DFT (r2SCAN) run on Fe3InSnS2 in R-3m finished: energy above the hull (EAH) = 126 meV/atom, crystal binding energy relative to isolated atoms = 3.89 eV atom⁻¹, density of states at the Fermi energy = 0.34 per eV per atom, bare electronic specific heat coefficient γ = 5.53 mJ/(mol K²), crystallographic density D_x = 6.51 g/cm3, formation energy E_f calculated with spin–orbit coupling (SOC) = -0.242 eV atom⁻¹
r2SCAN+rVV10 run on RuBr3 in P6_3/mcm finished: energy above the hull (EAH) = 0.0 meV/atom, crystal binding energy relative to isolated atoms = 3.19 eV atom⁻¹, density of states at the Fermi energy = 0.67 per eV per atom, bare electronic specific heat coefficient γ = 6.28 mJ/(mol K²), crystallographic density D_x = 5.43 g/cm3; vs expt.: density 5.3 g/cm³ (hexagonal)